When a vacancy on the Sr sublattice (V_Sr) in orthorhombic perovskite strontium hafnate in Pnma, #62 (in the growth that favours it most) is calculated with r2SCAN with HSE06 band edges, the formation energy with Fermi level in mid gap is -0.04 eV.

When In7Bi in Fm-3m, #225 is calculated with r²SCAN, the interband ε2 (3 eV) is 7.3 and the interband ε2 (5 eV) is 1.3.

We ran GGA-PBEsol on TiNiFe2Ir2Al2 in P-4m2 (remark: not the ground state) and found that its formation energy is -0.50 eV/atom.

When LaNiRuP2 in I-4m2, #119 is calculated with r²SCAN, the absorption of a small sphere in water (400 to 700 nm) is 18 μm²/μm³ and the absorption of a small sphere in water (700 to 1350 nm) is 6.2 μm²/μm³.

When Y3Au4Si4 in Immm, #71 is calculated with r²SCAN, the mean Bader charge (Y) is 1.72 e, the mean Bader charge (Au) is -1.00 e and the mean Bader charge (Si) is -0.29 e.

We ran r2SCAN+rVV10 shifted to the HSE06 gap on Ra(H2S)(SH)2 in Pmc2_1, #26 and found that its onset of direct absorption at 1 per μm is 4.89 eV, its calculated onset above band gap is 0.08 eV, its onset of direct absorption at 10 per μm is 5.49 eV, its direct absorption at 589 nm is 0.00 per μm and its efficiency of an ideal solar cell 0.5 μm thick by direct absorption is 0.0 %.

We ran HSE on the In 3d5/2 core level of gamma-InSe in R3m and found that its binding energy from the valence band top is 441.74 eV.

When calcium tantalum oxynitride in Pmc2_1, #26 is calculated with r²SCAN, the net magnetic moment is 0.00 μB/atom.

When a Co-on-Mg substitution (Co_Mg) in ordered Mg0.75Zn0.25O in Cm, #8 (site 2a at 0.25 0 0.92) is calculated with HSE, the transition level above valence band (+1/0) is 1.51 eV and the transition level below conduction band (+1/0) is 2.81 eV.

When Ca3Ti2O7 in I4/mmm, #139 is calculated with r²SCAN, the volume is 12.0 Å³/atom.

We ran GGA-PBEsol on the (001) surface of lanthanum diselenide in P2_1/c, #14 (8.4 Å film) and found that its surface electron affinity is 3.68 eV.

We ran r²SCAN on Sr2ZnIn4Ga3 in P-4m2, #115 and found that its mean Bader basin volume (Sr) is 21.0 Å³, its mean Bader basin volume (Zn) is 21.1 Å³, its mean Bader basin volume (In) is 27.4 Å³ and its mean Bader basin volume (Ga) is 24.5 Å³.

We ran r²SCAN on Sc4NiGa12 in Im-3m, #229 and found that its mean Bader charge (Sc) is 1.45 e, its mean Bader charge (Ni) is -0.57 e and its mean Bader charge (Ga) is -0.44 e.

When F-43m TiCoSb(110) on Im-3 IrAs3(110) is calculated with r2SCAN+rVV10, the work of separation is 2.68 J/m², the shortest distance across is 2.28 Å and the interface dipole is -0.421 eV.

As measured, Ga2O3 (C2/m) has a smallest direct gap of 4.9 eV (β, ARPES). We ran HSE on beta-gallia in C2/m, #12 (on the r2SCAN structure) and found that its calculated least direct gap is 4.20 eV.

When KCe(SO4)2·H2O in P2_1/c, #14 is calculated with HSE, the calculated least direct gap is 4.79 eV.

We ran HSE on the (10-1) surface of Ca2AlMoO6 in P21/c (ending in 2 O over O, from the bulk band edges) and found that its surface electron affinity is 3.57 eV.

When TiNi9Zn2 in P4/mmm, #123 is calculated with r²SCAN, the net magnetic moment is 0.24 μB/atom.

We ran r²SCAN on TmPdGa in Pnma, #62 (remark: metallic, and in good metals electrons carry most of the heat) and found that its bulk over shear modulus is 3.83, its longitudinal sound speed is 3.83 km/s, its transverse sound speed is 1.69 km/s, its mean sound speed is 1.90 km/s, its Debye temperature is 213 K and its minimum lattice thermal conductivity is 0.57 W/(m K).

We ran HSE06 + SOC on HfZnPN in R-3m, #166 and found that its undoped conductivity over relaxation time (600 K) is 0.0042 ×10¹⁸ per Ω m s and its undoped conductivity over relaxation time (900 K) is 0.095 ×10¹⁸ per Ω m s.

When Ra2SrSc2O6 in I4/mmm, #139 is calculated with r²SCAN, the energy above hull is 0.0 meV/atom, the cohesive energy is 5.99 eV/atom, the density is 6.60 g/cm³ and the formation energy with spin-orbit coupling is -3.283 eV/atom.

We ran r2SCAN+U on CaNiH3BP2O10 in C2/c, #15 and found that its net magnetic moment is 0.00 μB/atom.

When La5Au2C2 in Pbam, #55 is calculated with r²SCAN, the elastic constant (C11) is 56.9 GPa, the elastic constant (C12) is 39.8 GPa, the elastic constant (C13) is 39.9 GPa, the elastic constant (C22) is 76.3 GPa, the elastic constant (C23) is 37.0 GPa and the elastic constant (C33) is 96.5 GPa.

When Rb3PaF8 in I4/mmm, #139 is calculated with r²SCAN, the field gradient Vzz (Pa) is 0.083 ×10²¹ V/m², the field gradient's asymmetry (Pa) is 0.00, the field gradient Vzz (F) is 5.05 ×10²¹ V/m² and the field gradient's asymmetry (F) is 0.04.